Computed values

LaNiIrSnP (space group P4/nmm) was studied in r²SCAN, where its ε2^inter(3 eV) equals 14 and its ε2^inter(5 eV) equals 9.1.
Within r²SCAN, rhombohedral Ga₂AgBa (space group R-3m) is found to have an ε2^inter(3 eV) of 9.8 and an ε2^inter(5 eV) of 5.9.
orthorhombic TiSb₂ (space group Pnma) was studied in r²SCAN, where its ε2^inter(0.5 eV) equals 39, its ε2^inter(0.75 eV) equals 27, its ε2^inter(1 eV) equals 29, its ε2^inter(1.25 eV) equals 31, its ε2^inter(1.5 eV) equals 29 and its ε2^inter(2 eV) equals 31.
Within r²SCAN, tetragonal Ru₂LaCaSi₂ (space group P4mm) is found to have an ε2^inter(0.5 eV) of 11, an ε2^inter(0.75 eV) of 20, an ε2^inter(1 eV) of 15, an ε2^inter(1.25 eV) of 23, an ε2^inter(1.5 eV) of 18 and an ε2^inter(2 eV) of 22.